First-principles data

Ta6CN2 (space group P-31m), Si interstitial (Si_i) by DFT (r2SCAN) (remark: with one N atom pushed out of its site, with the framework broken) → binding energy of an extra silicon atom to the host lattice -3.94 eV